Computed values

According to HSE06+SOC, electron transport in strontium indium phosphide (Sr3In2P4) in Pnnm has a S at carrier concentration 1e+18 cm⁻³ and T = 300 K of -282 μV K⁻¹, a S at carrier concentration 1e+19 cm⁻³ and T = 300 K of -127 μV K⁻¹ and a S at carrier concentration 1e+20 cm⁻³ and T = 300 K of -95 μV K⁻¹. At the r2SCAN+SOC level, electron transport in zinc antimonide (Zn3Sb2) in C2/m (remark: The undoped crystal's own electrons and holes change the coefficient by 10 μV/K or more up to 10¹⁹ per cm³ at 300 K, up to 10¹⁹ at 600 K and up to 10²⁰ at 900 K, and the second set's often at heavier doping and lower temperature too. Those values hang on the overlap, and on giving electrons and holes the same relaxation time. r2SCAN can close a real gap. HSE06 gives these bands no gap) shows a S at carrier concentration 1e+18 cm⁻³ and T = 300 K of -29 μV K⁻¹, a S at carrier concentration 1e+19 cm⁻³ and T = 300 K of -37 μV K⁻¹, a S at carrier concentration 1e+20 cm⁻³ and T = 300 K of -24 μV K⁻¹ and a S at carrier concentration 1e+21 cm⁻³ and T = 300 K of -46 μV K⁻¹. At the r2SCAN+SOC level, electron transport in AlZr3C2 MAX phase (remark: The undoped crystal's own electrons and holes change the coefficient by 10 μV/K or more up to 10²¹ per cm³ at 300 K, up to 10²¹ at 600 K and up to 10²¹ at 900 K, and the second set's often at heavier doping and lower temperature too. Those values, of which some even have their sign reversed, hang on the overlap, and on giving electrons and holes the same relaxation time. r2SCAN can close a real gap. HSE06 gives these bands no gap) shows a S at carrier concentration 1e+18 cm⁻³ and T = 300 K of 7 μV K⁻¹, a S at carrier concentration 1e+19 cm⁻³ and T = 300 K of 7 μV K⁻¹ and a S at carrier concentration 1e+20 cm⁻³ and T = 300 K of 7 μV K⁻¹. At the HSE06+SOC level, electron transport in Ag3AsS4 in Pmn21 shows a S at carrier concentration 1e+18 cm⁻³ and T = 300 K of -296 μV K⁻¹, a S at carrier concentration 1e+19 cm⁻³ and T = 300 K of -124 μV K⁻¹ and a S at carrier concentration 1e+20 cm⁻³ and T = 300 K of -34 μV K⁻¹. At the HSE06+SOC level, p-type carriers in hafnium sulfide (HfS2) in R-3m shows a S at carrier concentration 1e+18 cm⁻³ and T = 300 K of 607 μV K⁻¹, a S at carrier concentration 1e+19 cm⁻³ and T = 300 K of 409 μV K⁻¹, a S at carrier concentration 1e+20 cm⁻³ and T = 300 K of 214 μV K⁻¹ and a S at carrier concentration 1e+21 cm⁻³ and T = 300 K of 53 μV K⁻¹. According to r2SCAN+SOC, p-type carriers in BiGeTe3 in P-31m (remark: The undoped crystal's own electrons and holes change the coefficient by 10 μV/K or more up to 10¹⁸ per cm³ at 300 K, up to 10¹⁹ at 600 K and up to 10²⁰ at 900 K, and the second set's often at heavier doping and lower temperature too. Those values, of which some even have their sign reversed, hang on the gap, and on giving electrons and holes the same relaxation time. r2SCAN usually makes a gap too narrow. HSE06 gives these bands a gap of 0.08 eV) has a S at carrier concentration 1e+18 cm⁻³ and T = 300 K of 109 μV K⁻¹, a S at carrier concentration 1e+19 cm⁻³ and T = 300 K of 203 μV K⁻¹, a S at carrier concentration 1e+20 cm⁻³ and T = 300 K of 112 μV K⁻¹ and a S at carrier concentration 1e+21 cm⁻³ and T = 300 K of 41 μV K⁻¹. At the HSE06+SOC level, electron transport in Be2BaSi2O7 in Pmn21 shows a S at carrier concentration 1e+18 cm⁻³ and T = 300 K of -389 μV K⁻¹, a S at carrier concentration 1e+19 cm⁻³ and T = 300 K of -199 μV K⁻¹ and a S at carrier concentration 1e+20 cm⁻³ and T = 300 K of -61 μV K⁻¹. At the HSE06+SOC level, p-type carriers in Y4N2Se2S in C2/m shows a S at carrier concentration 1e+18 cm⁻³ and T = 300 K of 524 μV K⁻¹, a S at carrier concentration 1e+19 cm⁻³ and T = 300 K of 328 μV K⁻¹, a S at carrier concentration 1e+20 cm⁻³ and T = 300 K of 150 μV K⁻¹ and a S at carrier concentration 1e+21 cm⁻³ and T = 300 K of 47 μV K⁻¹.